DFT results

hexagonal AuCuCa₂As₂ in P6̄m2 by r²SCAN => Au–As nearest-neighbor distance 2.49 angstrom, Cu–As nearest-neighbor distance 2.49 angstrom, Ca–Cu nearest-neighbor distance 3.17 angstrom
orthorhombic Al₈Co₂Yb in Pbam by r²SCAN => Co–Al nearest-neighbor distance 2.31 angstrom, Yb–Al nearest-neighbor distance 3.06 angstrom
triclinic MgFeVP₄O₁₄ in P1 by r2SCAN+U => P–O nearest-neighbor distance 1.50 angstrom, V–O nearest-neighbor distance 1.92 angstrom, Fe–O nearest-neighbor distance 1.95 angstrom, Mg–O nearest-neighbor distance 2.01 angstrom
monoclinic AcPr₂K₃Se₆ in C2/m by r2SCAN+rVV10 => Pr–Se nearest-neighbor distance 3.01 angstrom, Ac–Se nearest-neighbor distance 3.10 angstrom, K–Se nearest-neighbor distance 3.27 angstrom
monoclinic P₂I₂O₉ in Cc by r²SCAN => P–O nearest-neighbor distance 1.53 angstrom, I–O nearest-neighbor distance 1.73 angstrom
monoclinic Cu₃RhSr₃ in C2/m by r²SCAN => Rh–Cu nearest-neighbor distance 2.48 angstrom, first-neighbor distance r(Cu–Cu) 2.50 angstrom, Sr–Cu nearest-neighbor distance 2.95 angstrom, Sr–Rh nearest-neighbor distance 3.06 angstrom
orthorhombic Ag₃Ba₆O in Cmc2₁ by r²SCAN => Ba–O nearest-neighbor distance 2.50 angstrom, Ba–Ag nearest-neighbor distance 3.35 angstrom
trigonal Nb₃TiC₂P₂ in P3m1 by r²SCAN => Ti–C nearest-neighbor distance 2.18 angstrom, Nb–C nearest-neighbor distance 2.22 angstrom, Ti–P nearest-neighbor distance 2.53 angstrom, Nb–P nearest-neighbor distance 2.56 angstrom
cubic NiScLiGe in F4̄3m by r²SCAN => Li–Ge nearest-neighbor distance 2.60 angstrom, Li–Sc nearest-neighbor distance 2.60 angstrom, Sc–Ni nearest-neighbor distance 2.60 angstrom
LiN2HO6 in C2/c by r²SCAN => H–O nearest-neighbor distance 1.21 angstrom, N–O nearest-neighbor distance 1.22 angstrom, Li–O nearest-neighbor distance 2.07 angstrom
trigonal Te₂Se in P3̄m1 by r2SCAN+rVV10 => first-neighbor distance r(Te–Te) 3.05 angstrom, Te–Se nearest-neighbor distance 3.06 angstrom
orthorhombic Y₇C₂Sb₃ in Cmmm by r²SCAN => Y–C nearest-neighbor distance 2.39 angstrom, Y–Sb nearest-neighbor distance 3.24 angstrom
tetragonal In₄CuCa₅ in P4/mmm by r²SCAN => Ca–Cu nearest-neighbor distance 3.16 angstrom, Ca–In nearest-neighbor distance 3.30 angstrom
cubic AuPd₇ in Fm3̄m by r²SCAN => Pd–Au nearest-neighbor distance 2.79 angstrom, first-neighbor distance r(Pd–Pd) 2.79 angstrom
monoclinic Zr₂₀Si₁₃ in P2/m by r²SCAN => Zr–Si nearest-neighbor distance 2.58 angstrom, first-neighbor distance r(Zr–Zr) 2.81 angstrom
monoclinic Cu₂SbCl₆ in C2 by r2SCAN+U+rVV10 => Cu–Cl nearest-neighbor distance 2.17 angstrom, Sb–Cl nearest-neighbor distance 2.44 angstrom
tetragonal ZnCo₂La₅ in I4/mcm by r²SCAN => La–Co nearest-neighbor distance 2.97 angstrom, La–Zn nearest-neighbor distance 3.29 angstrom
trigonal TaCu₂F₈ in P3̄m1 by r²SCAN => Ta–F nearest-neighbor distance 1.91 angstrom, Cu–F nearest-neighbor distance 1.98 angstrom
orthorhombic InK₃F₄ in Pmn2₁ by r²SCAN => In–F nearest-neighbor distance 2.17 angstrom, K–F nearest-neighbor distance 2.59 angstrom
Rb2PdBr2Cl2 in Pmm2 by r2SCAN+rVV10 => Pd–Cl nearest-neighbor distance 2.34 angstrom, Pd–Br nearest-neighbor distance 2.44 angstrom, Rb–Cl nearest-neighbor distance 3.32 angstrom
cubic ScTlFr₂Br₆ in Fm3̄m by r2SCAN+rVV10 => Sc–Br nearest-neighbor distance 2.64 angstrom, Tl–Br nearest-neighbor distance 3.12 angstrom, Fr–Br nearest-neighbor distance 4.07 angstrom
monoclinic IrNi₂Te₄ in C2/m by r²SCAN => Ni–Te nearest-neighbor distance 2.56 angstrom, Ir–Te nearest-neighbor distance 2.69 angstrom
orthorhombic ErBaLiS₃ in Cmcm by r²SCAN => Li–S nearest-neighbor distance 2.37 angstrom, Er–S nearest-neighbor distance 2.70 angstrom, Ba–S nearest-neighbor distance 3.16 angstrom
monoclinic MoSi₂O₆ in C2/c by r2SCAN+U => Si–O nearest-neighbor distance 1.60 angstrom, Mo–O nearest-neighbor distance 1.95 angstrom
orthorhombic IrNiCrV in Pmmm by r²SCAN => Cr–Ni nearest-neighbor distance 2.59 angstrom, V–Ir nearest-neighbor distance 2.59 angstrom
orthorhombic RhGdSi in Pnma by r²SCAN => Rh–Si nearest-neighbor distance 2.45 angstrom, Gd–Rh nearest-neighbor distance 2.96 angstrom
La2YAg3 in P4/mmm by r²SCAN => Y–Ag nearest-neighbor distance 3.12 angstrom, La–Ag nearest-neighbor distance 3.29 angstrom
monoclinic GeN₄H₁₀F₆ in P2₁/c by r2SCAN+rVV10 => N–H nearest-neighbor distance 1.02 angstrom, Ge–F nearest-neighbor distance 1.79 angstrom
cubic ReCs₂Cl₆ in Fm3̄m by r2SCAN+rVV10 => Re–Cl nearest-neighbor distance 2.37 angstrom, Cs–Cl nearest-neighbor distance 3.60 angstrom
tetragonal Cu₂Te₂O₅Br₂ in P4̄ by r2SCAN+U => Te–O nearest-neighbor distance 1.88 angstrom, Cu–O nearest-neighbor distance 1.94 angstrom, Cu–Br nearest-neighbor distance 2.38 angstrom
monoclinic Al₃Mo₄V₂C₃ in C2/c by r²SCAN => V–C nearest-neighbor distance 2.01 angstrom, Mo–C nearest-neighbor distance 2.10 angstrom, Mo–Al nearest-neighbor distance 2.75 angstrom
orthorhombic CuLaCaTeSe₂ in Cmcm by r2SCAN+rVV10 => Cu–Se nearest-neighbor distance 2.45 angstrom, Cu–Te nearest-neighbor distance 2.64 angstrom, La–Se nearest-neighbor distance 2.98 angstrom, Ca–Se nearest-neighbor distance 3.02 angstrom